Task: estimate the r²SCAN result for NbV5Mo2 [No. 139].
Answer: total spin moment 2.20 μB per formula unit

Task: estimate the r2SCAN+rVV10 result for Na2AcPuTe4 [No. 10].
Answer: total spin moment 5.00 μB per formula unit

Q: What does PBE give for HfCoH3 [Cmcm]?
A: The total spin moment is 0.00 μB per formula unit.

Task: estimate the r2SCAN+rVV10 result for La3InTe6 [No. 58].
Answer: total spin moment 0.00 μB per formula unit

Task: estimate the HSE06 result for V4Mn5O12 [No. 15].
Answer: total spin moment 31.00 μB per formula unit

Task: estimate the r²SCAN result for Ra2OsO4 [No. 139].
Answer: total spin moment 0.00 μB per formula unit

Task: estimate the r2SCAN+U result for KUNb6Cl18 [No. 146].
Answer: total spin moment 3.00 μB per formula unit

Q: What does PBE give for Cs3Lu2Br9 [No. 164]?
A: The total spin moment is 0.00 μB per formula unit.

Q: What does r2SCAN+rVV10 give for Tl4MnSc3Se8 [No. 166]?
A: The total spin moment is 4.34 μB per formula unit.

Q: What does r²SCAN give for Sr6Si2C [No. 87]?
A: The total spin moment is 0.00 μB per formula unit.

Task: estimate the r²SCAN result for PtGa2 [No. 62].
Answer: total spin moment 0.00 μB per formula unit

Task: estimate the r2SCAN+rVV10 result for La2Cu5Zn12 [R-3m].
Answer: total spin moment 0.00 μB per formula unit

Task: estimate the r²SCAN result for KLaMg3Sb4O15 [No. 147].
Answer: total spin moment 0.00 μB per formula unit

Q: What does rev-vdW-DF2 give for Li2MgF4 [No. 65]?
A: The total spin moment is 0.00 μB per formula unit.

Q: What does RPBE give for Pb2ZrRuO6 [No. 99] (remark: another spin order may be lower)?
A: The total spin moment is 1.93 μB per formula unit.

Task: estimate the TM result for IrAl2BiO8 [No. 65] (remark: another spin order may be lower).
Answer: total spin moment 1.55 μB per formula unit

Q: What does HISS give for NdOF [No. 129] (remark: another spin order may be lower)?
A: The total spin moment is 3.0 μB per formula unit.

Task: estimate the r²SCAN result for Zr7WN8 [Fm-3m].
Answer: total spin moment 0.00 μB per formula unit

Q: What does optB86b-vdW give for AgCuReCl6 [No. 4]?
A: The total spin moment is 0.00 μB per formula unit.

Q: What does WC give for MnCrP2 [No. 194] (remark: another spin order may be lower)?
A: The total spin moment is 1.15 μB per formula unit.

Task: estimate the r2SCAN+rVV10 result for NdYSbTe3 [Pmm2] (remark: 4f moments left out).
Answer: total spin moment 0.00 μB per formula unit

Q: What does r2SCAN+U give for W(AsO3)(AsO4) [No. 198]?
A: The total spin moment is 0.00 μB per formula unit.

Q: What does PBEsol give for Co5Ag3 [No. 25] (remark: another spin order may be lower)?
A: The total spin moment is 8.39 μB per formula unit.

Q: What does r²SCAN give for Ce2Hf5N9 [No. 12] (remark: the magnetic order is undecided)?
A: The total spin moment is 0.00 μB per formula unit.

Task: estimate the r²SCAN result for Rh3Sn [No. 221].
Answer: total spin moment 0.00 μB per formula unit

Task: estimate the r²SCAN result for ScRe2 [No. 227].
Answer: total spin moment 0.00 μB per formula unit

Task: estimate the r2SCAN+rVV10 result for Zn3BeTe4 [No. 215].
Answer: total spin moment 0.00 μB per formula unit

Task: estimate the HSE06 result for Ag3HgF3 [No. 160].
Answer: total spin moment 0.00 μB per formula unit

Q: What does r²SCAN give for PdAs3 [No. 204]?
A: The total spin moment is 0.00 μB per formula unit.

Task: estimate the r2SCAN+U result for Sr2CuFeO5 [No. 123].
Answer: total spin moment 0.00 μB per formula unit

Q: What does r²SCAN give for Ca2PtO4 [No. 139]?
A: The total spin moment is 0.00 μB per formula unit.

Q: What does WC give for MnFeO3 [R3c] (remark: not the ground state)?
A: The total spin moment is 4.41 μB per formula unit.